First-principles data

At the r2SCAN+SOC level, Pd4Ag2Hg in Immm shows a cell volume V (Z = 2) of 227.4 Å³. At the r²SCAN level, CoAu4Cu3 in Pmmm shows a volume of the conventional unit cell (Z = 1) of 117.0 Å³ and a volume per atom of 14.63 Å³.